Calculated properties

r2SCAN+rVV10 run on rhombohedral Na2LiLaCl6 (R3, no. 146) finished: distance to the next valence band = 0.00 eV